Computed values

sinoite (Si2ON2)
functional: DFT-r2SCAN
electronic permittivity by r2SCAN: 3.20